InPtSr in Pnma
functional: r2SCAN meta-GGA
states at Fermi level with spin-orbit coupling: 0.49 per eV per atom